crystal	space group	method	result
LaN	No. 129	vdW-DF-cx	volume of the conventional unit cell (Z = 2) 72.72 Å³
Lu3Sc2Ge3	P63/mcm	r2SCAN meta-GGA	unit cell volume 345.0 Å³; number of formula units Z 2
Cd3PFI2	No. 6	MS-PBEl	unit cell volume 238.8 Å³; number of atoms in the cell 7
In5Al3Sb8	No. 160	PET-MAD-S 1.6 (machine-learned potential)	volume of the unit cell (hexagonal axes) 1576 Å³; number of atoms in the cell 48
Hg2OTe	No. 122	DFT (PBEsol)	unit-cell volume 390.3 Å³; number of formula units Z 4
BaSrZn2In2	No. 164	r2SCAN meta-GGA	cell volume V 174.5 Å³; number of atoms in the cell 6; volume per atom 29.08 Å³
TiNbAl2	No. 225	r2SCAN+rVV10	unit-cell volume (16 atoms) 260.3 Å³
Nb3CN2	No. 38	PET-MAD-S 1.6 (machine-learned potential)	unit cell volume (Z = 2) 141.1 Å³
NaFeF3	Pnma	DFT (PBEsol)	unit cell volume (20 atoms) 239.6 Å³
Ag3AuIn8	No. 89	DFT (PBEsol)	cell volume 260.7 Å³; number of atoms in the cell 12; volume per atom 21.73 Å³
VRuO4	Cmmm	AM05	conventional cell volume 118.8 Å³; number of atoms in the cell 12
Ag4CTe6O	P-62m	PBE+D3	volume of the conventional unit cell 294.8 Å³; number of formula units Z 1
La2TiGaO6	No. 123	DFT (PBEsol)	unit cell volume 117.7 Å³; number of atoms in the cell 10
Sr2BN2Br	No. 166	BLYP	volume of the conventional unit cell (hexagonal axes, Z = 3) 414.8 Å³; volume per atom 23.05 Å³
AgBO2	Cc	r2SCAN meta-GGA	volume of the unit cell (Z = 4) 228.3 Å³
Rh3Ir5	No. 123	r2SCAN meta-GGA	unit-cell volume 112.2 Å³; number of formula units Z 1
tetragonal SnO	-	PBEsol+D3(BJ)	volume of the unit cell 64.19 Å³; number of atoms in the cell 4; volume per atom 16.05 Å³
Li2SnF6	P321	DFT (PBEsol)	unit cell volume 311.7 Å³; number of formula units Z 3
WTa3O8	No. 65	DFT (PBE)	cell volume V (Z = 2) 284.3 Å³
RaCd2P2	P-3m1	PET-MAD-S 1.6 (machine-learned potential)	volume of the unit cell 135.9 Å³; number of atoms in the cell 5
CsPbBr3	No. 194	HSEsol	unit-cell volume 397.3 Å³; number of atoms in the cell 10; volume per atom 39.73 Å³
NdPtIn	No. 189	r2SCAN meta-GGA	volume of the unit cell (9 atoms) 207.4 Å³
Si2SO3	No. 5	WC	unit cell volume (12 atoms) 191.9 Å³; volume per atom 15.99 Å³
Y2Ti3O9	No. 33	r2SCAN meta-GGA	volume of the conventional unit cell (56 atoms) 671.4 Å³